Within r²SCAN with spin-orbit coupling, by independent particles and with the shift to HSE06's gap, where absorption reaches 1 per μm, Ba2HfS4 in #139 (gap: HSE06, wavelength: 589, thickness: 500) (remark: by direct transitions alone, 0.25 eV above the indirect gap) is found to have a photon energy at which the absorption coefficient reaches 1 μm⁻¹ with spin-orbit coupling of 1.87 eV.

PbMg3S2Se2 in Cmmm was studied in DFT-PBEsol, where its static dielectric constant ε_0 equals 61.5.

Within r²SCAN+rVV10, Ag2ZrBr6 in C2/m is found to have an enthalpy of formation of -1.03 eV per atom.

Within DFT-r2SCAN, NaPb3 in #221 is found to have an enthalpy of formation of -0.16 eV per atom.

BaHCl in P4/nmm was studied in DFT-r2SCAN, where its D_calc equals 4.12 g/cm³, its decomposition energy ΔE_d (compound minus competing phases) equals -42 meV per atom and its cohesive energy equals 3.75 eV per atom. Experiment gives BaHCl (P4/nmm) a density of 4.08 g/cm³ (PbClF type, 298 K).

CaAcTl2 in #225 was studied in anisotropic Eliashberg theory in PBEsol, where its superconducting transition temperature from anisotropic Eliashberg theory equals 2.2 K.

A two-dimensional (2D) nanosheet of beta-GaS (thickness 1 layer) was studied in DFT (LDA), where its cleavage energy equals 0.14 J/m2.

Within MACE-MPA-0 (machine-learned potential), TaNbCN in #25 is found to have a softest optical mode frequency at q = 0 (negative if unstable) of 121.8 cm^-1.

Within DFT-r2SCAN, rhombohedral Bi in R-3m (at 1 GPa) (remark: doubtful) is found to have a density of states within about 0.2 eV of the Fermi energy of 0.055 states/eV per atom.

zinc-doped GaSb with a dopant concentration of 10^16.1 cm⁻³, annealed at 400 °C after growth at 700 °C, an anion share of 0.2 and a hydrogen partial pressure of 10^−1 bar was studied in VASP (PBEsol), where its log10 hole carrier concentration (cm-3) equals 19.68, its acceptor ionization energy equals 0.0105 eV, its log₁₀ of the solute saturation concentration in cm⁻³ equals 20.61 and its thermodynamic supersaturation equals -1.20 eV.

Rh2SbTe2 in #194 was studied in DFT-r2SCAN, where its calculated energy gap equals 0.00 eV.

Within DFT-r2SCAN, Na2RuTaO6 in #146 is found to have an enthalpy of formation of -2.11 eV per atom.